First-principles data

At the r2SCAN meta-GGA level, La and Ru on each other's sites in LaRu₃Si₂ (space group P6/mmm, No. 191) (charge: 0) (remark: ends as another defect, in which an exchanged atom lies far from the site that it was given) shows an energy to exchange two nearby atoms of 2.82 eV.

According to HSE06, on the structure from r2SCAN, of the electrons alone, at long wavelengths, Cu₂SiS₃ (space group Cmc2₁, No. 36) has a birefringence in HSE06 of 0.096 and a refractive index in HSE06 of 2.579.

According to PBEsol+DMFT, HfNi₇ (space group P6̄m2, No. 187) has a largest lasting moment of a d shell in the paramagnet of 0.285 μB, a largest instantaneous moment of a d shell of 1.049 μB and a mass enhancement of the quasiparticles of 1.826.

According to HSE06 hybrid DFT, HfSnO₄ (space group Cmmm, No. 65) has a calculated band gap of 4.1 eV.

According to r2SCAN+U, TaVO₄ (space group P2₁/c, No. 14) (T = 300 K) has a lattice thermal conductivity of 12 W/(m K), an isotopically pure lattice thermal conductivity of 12 W/(m K), a lattice thermal conductivity in 100 nm grains of 8.6 W/(m K), a lattice thermal diffusivity of 4.2 mm²/s, an isochoric heat capacity of 2.80 MJ/(m³ K) and a heat capacity weighted anharmonic linewidth percent of frequency of 2.0.

According to r2SCAN meta-GGA, Mo₃N₄ (space group P2₁/c, No. 14) has a density of 7.54 g/cm³, a cohesive energy of 5.70 eV/atom and a states at Fermi level of 0.07 per eV per atom.

According to r2SCAN+rVV10 shifted to the HSE06 gap, C3H7N9O (space group P21/c) has an onset of direct absorption at 1 per μm of 4.19 eV, a calculated onset above band gap of 0.03 eV, an onset of direct absorption at 10 per μm of 4.20 eV, a direct absorption at 589 nm of 0.00 per μm and an efficiency of an ideal solar cell 0.5 μm thick by direct absorption of 0.0 %.

At the r2SCAN meta-GGA level, Au2Zn (space group Cmcm) shows an interband ε2 (0.5 eV) of 56, an interband ε2 (0.75 eV) of 54, an interband ε2 (1 eV) of 41, an interband ε2 (1.25 eV) of 24, an interband ε2 (1.5 eV) of 16 and an interband ε2 (2 eV) of 8.1.

According to r2SCAN meta-GGA, Zr₉Au₄C₆ (space group R3̄m, No. 166) has an energy of formation of -0.9 eV per atom.

According to r2SCAN meta-GGA, Ce₃AgSiS₇ (space group P6₃, No. 173) (T = 300 K) has a lattice thermal conductivity within one 100 nm grain (a) of 0.98 W/(m K), a lattice thermal conductivity within one 100 nm grain (b) of 0.98 W/(m K) and a lattice thermal conductivity within one 100 nm grain (c) of 2.2 W/(m K).

According to r2SCAN+rVV10, Y₇C₃OI₆ (space group Pmma, No. 51) has a nearest neighbours (Y–O) of 2.16 Å, a nearest neighbours (Y–C) of 2.48 Å and a nearest neighbours (Y–I) of 2.98 Å.

According to r2SCAN+rVV10, cubic AgBr(100) on an orthorhombic BaZnOS(010) substrate has a work of separation of 0.714 J/m², a shortest distance across of 2.44 Å and an interface dipole of -0.272 eV.

According to r2SCAN+rVV10, monolayer phosphorene on Ru(11-20) (remark: the sheet didn't stay whole) has a unrelaxed work of separation of 6.338 J/m², a spacing of 1.49 Å and a work function of the contact of 4.426 eV.

According to MACE-MPA-0 (machine-learned potential), TaFeRh₂ (space group P4/mmm, No. 123) has a lowest optical phonon at the zone centre (negative if imaginary) of 105.6 cm⁻¹.

According to PET-OMat-S (machine-learned potential), Co₃Ni₃Ru₂ (space group Pmmm, No. 47) has a bulk modulus of 181 GPa.

At the r2SCAN meta-GGA level, CuGa2AsSe2 (space group I-4m2) shows a shear modulus of 36.0 GPa, a Young's modulus of 92.2 GPa, a Poisson ratio of 0.28, a density of 5.45 g/cm³, a hydrostatic bulk modulus of 70.1 GPa and a universal anisotropy index of 0.62.